DFT results

We ran r2SCAN on tetragonal CdRb<sub>2</sub>GeO<sub>4</sub> [I-4] and found that its formation energy is -1.74 eV/atom. When monoclinic H<sub>2</sub>SO<sub>4</sub> [C2/c] is calculated with r2SCAN+rVV10, the density is 2.24 g/cm³, the energy above competing phases is -31 meV/atom and the cohesive energy is 3.97 eV/atom. We ran r2SCAN on monoclinic CrPSe<sub>3</sub> [C2/m] and found that its largest atomic moment is 3.53 μB, its magnetisation is 0.00 T and its lead of parallel spins over the best other order is -24 meV per magnetic atom. We ran a learned potential, quasi-harmonic to first order, on a structure that the potential relaxed and DFT didn't on hexagonal Pb<sub>3</sub>CuZr<sub>5</sub> [P6<sub>3</sub>/mcm] and found that its mean linear thermal expansion at 300 K by a learned potential is 9.9 10⁻⁶/K, its mean linear thermal expansion from 300 to 1000 K by a learned potential is 10.2 10⁻⁶/K, its mean Grüneisen parameter at 300 K by a learned potential is 1.82, its thermal pressure coefficient at 300 K by a learned potential is 3.41 MPa/K, its thermal expansion along a at 300 K by a learned potential is 7.7 10⁻⁶/K and its thermal expansion along b at 300 K by a learned potential is 7.7 10⁻⁶/K. When tetragonal Sc<sub>2</sub>Sr<sub>3</sub>O<sub>5</sub>Cl<sub>2</sub> [I4/mmm] is calculated with HSE06, the magnetic moment is 0.00 μB/atom. We ran r2SCAN, harmonic on W2Te3O15 [P2/c] and found that its ratio of the lowest phonon gap's upper edge to its lower (1 if there is no gap) by r2SCAN is 1.12, its top of the phonon spectrum by r2SCAN is 1066 cm⁻¹, its lowest optical phonon at Γ (negative if imaginary) by r2SCAN is 14 cm⁻¹, its mean frequency of Te's vibrations by r2SCAN is 254 cm⁻¹ and its mean force constant of Te by r2SCAN is 645 N/m. We ran r2SCAN on orthorhombic Ni<sub>4</sub>KSe<sub>4</sub> [Cmmm] (remark: the magnetic order is undecided) and found that its magnetic moment is 0.00 μB/atom. We ran r2SCAN on orthorhombic Al<sub>4</sub>GaZnFe<sub>2</sub> [Pnnm] and found that its formation energy is -0.13 eV/atom. We ran r2SCAN+rVV10 on monoclinic Tl<sub>2</sub>RbBS<sub>3</sub> [P2<sub>1</sub>/m] and found that its density is 5.54 g/cm³ and its cohesive energy is 3.78 eV/atom. We ran MACE-MPA-0 (machine-learned potential) on tetragonal Ru<sub>2</sub>GeTi [P4/mmm] and found that its bulk modulus is 248 GPa. When orthorhombic Nb<sub>2</sub>Zr<sub>3</sub>Si<sub>5</sub> [Cmcm] is calculated with r2SCAN, the formation energy is -0.82 eV/atom. We ran r2SCAN on Ti2CdN [P63/mmc] and found that its volume is 14.3 Å³/atom.